{"formula": "Sc5AsS4", "sg": "Immm", "xc": "r²SCAN", "energy above the ground-state hull [meV per atom]": 13, "atomisation energy per atom [eV/atom]": 5.49, "DOS(E_F) [per eV per atom]": 0.48, "unrenormalised electronic heat capacity coefficient [mJ/(mol K²)]": 11.3, "density [g/cm3]": 3.89}